Computed values

r2SCAN meta-GGA predicts that Cu2ZnF8 (space group P21/c) has a unit cell volume (Z = 2) of 263.1 Å³ and a volume per atom of 11.96 Å³. MACE-MPA-0 (machine-learned potential) gives BaLaIr2Ge6 (space group Amm2, orthorhombic) a unit cell volume of 420.8 Å³, a number of formula units Z of 2 and a volume per atom of 21.04 Å³.